First-principles data

La2Te5YZn (#36) by r²SCAN+rVV10 → energy above the hull (EAH) 58 meV per atom, cohesive energy (E_coh) 4.52 eV per atom, density of states at the Fermi level 0.24 per eV per atom, bare linear specific-heat coefficient γ_b 5.13 mJ/(mol K²), density ρ 6.47 g/cm3, formation energy with SOC -1.512 eV per atom